r²SCAN+rVV10 predicts that amorphous Se-Sb (20 at.% Sb, balance Se) has a mass per unit volume of 4.779 g cm⁻³ and a mean bond distance of 2.531 Å.
r²SCAN gives Zn<sub>5</sub>CdSe<sub>6</sub> (space group P3m1) a crystal density of 5.330 g cm⁻³, an average nearest-neighbor distance ⟨d<sub>NN</sub>⟩ of 2.468 Å, a lattice parameter a of 4.045 Å, a c-axis length of 20.07 Å and a mean Cd-site bond distance (CN = 4) of 2.604 Å.
rev-vdW-DF2 gives GeTeSe (space group P2<sub>1</sub>/m) a crystal density of 5.71 g cm⁻³ and a DOS(E<sub>F</sub>) of 0.046 per eV per atom. Measurements on GeTeSe (α) find a density of 5.6 g/cm³.
r²SCAN+rVV10 predicts that amorphous Sn50Zn50 oxide (remark: a learned potential made the glass) has a mass per unit volume of 6.258 g cm⁻³, a Young modulus of 121.635 GPa, an average cation coordination of 5.192, a mean bond distance of 2.044 Å and an E<sub>form</sub> of -1.695 eV per atom.